Simulation summary

Within r2SCAN+rVV10, Sn2Se3 (space group P2_1/m) is found to have a unit cell volume of 269.6 Å³, a number of atoms in the cell of 10 and a volume per atom of 26.96 Å³. Cu4Ge (space group P4/nbm) was studied in HSE06 hybrid DFT, where its cell volume V (10 atoms) equals 138.3 Å³ and its volume per atom equals 13.83 Å³. Within PET-MAD-S 1.6 (machine-learned potential), MgCdAgInS4 (space group Cm) is found to have a volume of the unit cell of 388.4 Å³ and a number of atoms in the cell of 16. Cu2Ta4O11 (space group C2/c) was studied in r2SCAN meta-GGA, where its unit-cell volume (68 atoms) equals 833.7 Å³. Zr6PtIn (space group Pm-3) was studied in SCAN+rVV10, where its cell volume equals 166.4 Å³ and its number of formula units Z equals 1. ZrTi2CuCd2 (space group I4/mmm) was studied in r2SCAN meta-GGA, where its volume of the conventional unit cell equals 438.0 Å³ and its number of atoms in the cell equals 24. Within PET-OMat-S (machine-learned potential), TiNiGe (space group P4/nmm) is found to have a cell volume V (6 atoms) of 85.09 Å³. Within HSE06 hybrid DFT, Ca2ZnNAs (space group P2_1/m) is found to have a unit cell volume of 198.0 Å³, a number of formula units Z of 2 and a volume per atom of 19.80 Å³. Within DFT-LDA, Cu2HgSnS4 (space group I-42m) is found to have a cell volume V of 324.6 Å³ and a number of atoms in the cell of 16. Within r2SCAN meta-GGA, TmMg2 (space group P4/nmm) is found to have a unit cell volume (Z = 2) of 150.8 Å³. TaRhCoZn (space group F-43m) was studied in GGA-PBEsol, where its volume of the conventional unit cell (Z = 4) equals 216.3 Å³. CuBiTe2 (space group I-42d) was studied in DFT-LDA, where its unit-cell volume (16 atoms) equals 523.2 Å³. Within MACE-MPA-0 (machine-learned potential), Mg3Ni2In2 (space group R-3m) is found to have a unit cell volume (hexagonal axes) of 380.0 Å³ and a number of formula units Z of 3. ordered TiS1.5Se0.5 (space group P3m1) was studied in rev-vdW-DF2, where its conventional cell volume (6 atoms) equals 119.7 Å³. Within GGA-PBEsol, TiSn3S4Te3Se (space group Cm) is found to have a volume of the conventional unit cell of 628.0 Å³ and a number of atoms in the cell of 24. Within SevenNet-l3i5 (machine-learned potential), RbCd4As3 (space group C2/m) is found to have a unit-cell volume (Z = 2) of 454.8 Å³. Co4Cu3 (space group R-3m) was studied in r2SCAN meta-GGA, where its unit cell volume (hexagonal axes) equals 231.8 Å³ and its number of formula units Z equals 3. Within PBEsol+D3, Mg2CdHgSe4 (space group I-4) is found to have a unit cell volume of 429.2 Å³, a number of formula units Z of 2 and a volume per atom of 26.82 Å³. Within SevenNet-l3i5 (machine-learned potential), GaO (space group Immm) is found to have a volume of the conventional unit cell of 115.9 Å³, a number of atoms in the cell of 8 and a volume per atom of 14.49 Å³. Zn2SSe (space group R3m) was studied in MACE-MPA-0+D3(BJ) (machine-learned potential), where its cell volume (hexagonal axes) equals 253.5 Å³, its number of formula units Z equals 3 and its volume per atom equals 21.12 Å³. Within r2SCAN+SOC, TaSbS2 (space group P-6m2) is found to have a cell volume of 83.58 Å³ and a number of formula units Z of 1. Zn2PCl (space group P3m1) was studied in r2SCAN+D3(BJ), where its cell volume (Z = 1) equals 87.70 Å³ and its volume per atom equals 21.92 Å³. Within r2SCAN+rVV10, ordered Sc3Te0.5Se1.5 (space group P2_1/m) is found to have a unit cell volume of 442.0 Å³, a number of atoms in the cell of 20 and a volume per atom of 22.10 Å³. Within r2SCAN+rVV10, La2CuSnSe5 (space group Cmc21) is found to have a cell volume (Z = 4) of 883.8 Å³ and a volume per atom of 24.55 Å³.